Calculated properties

formula & symmetry & system & functional & electronic heat capacity coefficient γ [mJ/(mol K²)] \\
\hline
NbTaN & P-3m1 & - & PBEsol+DMFT & 2.901 \\
TiHf2Te6 & P-3m1 & -2% biaxial strain in the (0001) plane & PBEsol+DMFT & 8.019 \\
dititanium nitride (Ti2N) & P-31m & (10-11) facet, 9.7 Å film & PBEsol+DMFT & 9.063 \\
NbZrSe4 & P2/m & - & PBEsol+DMFT & 6.960 \\
PtPdSi & P63mc & - & PBEsol+DMFT & 2.154 \\
Sn4CoNi & I422 & - & PBEsol+DMFT & 7.278 \\
KNaCuS2 & Cmc21 & - & PBEsol+DMFT & 7.075 \\
NbSiSb & P4/nmm & - & PBEsol+DMFT & 1.356 \\